1. Sr2ScTaS6 [P21/c]: HSE06 with spin–orbit coupling thermoelectric power of the undoped crystal along its lowest-resistivity direction at 900 K -548 μV/K, intrinsic Seebeck coefficient along the second most conductive axis at 900 K -444 μV/K, intrinsic Seebeck coefficient along the least conductive principal axis at 900 K -272 μV/K
2. V4MoSe10 [R3m]: r2SCAN+rVV10 effective density of states in the valence band at 300 K 3.5e+19 cm⁻³, ΔE to next VB (same spin) 0.21 eV, energy distance to the opposite-spin VBM 0.01 eV